Computed values

Within r2SCAN+U, orthorhombic Cs2MnV2O6Cl2 (Cmm2, No. 35) is found to have an AFM ordering temperature (T_N) of 24 K, a molecular-field ordering temperature of 59 K, a paramagnetic Curie–Weiss temperature of -61 K, a bandwidth of the spin-wave dispersion of 6.1 meV and a max. magnon speed of 3.9 km s⁻¹.